Formula & Symmetry & Functional & Plasma frequency [eV] & Root mean square (RMS) electron velocity on the Fermi surface [×10⁵ m/s] & λ × ρ0 [×10⁻¹⁶ Ω m²] & Lowest free-carrier plasma energy [eV] & ωp,max [eV] & Resistivity × MFP along the best axis [×10⁻¹⁶ Ω m²] \\
\hline
MnFe4Ga & P-1, no. 2 & r2SCAN & 4.60 & 4.17 & 13.2 & 4.05 & 5.00 & 11.4 \\